- Au1 Pt3 in #221: AM05 unit cell volume 61.36 Å³, number of atoms in the cell 4, volume per atom 15.34 Å³
- rhombohedral K2Sn2O3: PBE+D3(BJ) unit cell volume (hexagonal axes, Z = 3) 444.8 Å³, volume per atom 21.18 Å³
- Sc2 Se1 in #194: PBEsol unit cell volume 131.5 Å³, number of atoms in the cell 6, volume per atom 21.91 Å³
- titanium monosilicide (TiSi) in #216: PET-OMat-S (machine-learned potential) unit cell volume 194.3 Å³, number of formula units Z 4
- Nb1 Pb1 Ta7 in #44: HSE06 cell volume 337.0 Å³, number of atoms in the cell 18, volume per atom 18.72 Å³
- CuAu-ordered InGaP2 in P-4m2: PET-OMat-S (machine-learned potential) cell volume 94.24 Å³, number of formula units Z 1, volume per atom 23.56 Å³
- Ag1 Al1 Au1 Ga1 Se4 in #82: PBEsol volume of the conventional unit cell (Z = 2) 385.0 Å³
- Ru2 S2 Se1 Sn1 in #7: SevenNet-0+D3(BJ) (machine-learned potential) unit cell volume 208.3 Å³, number of formula units Z 2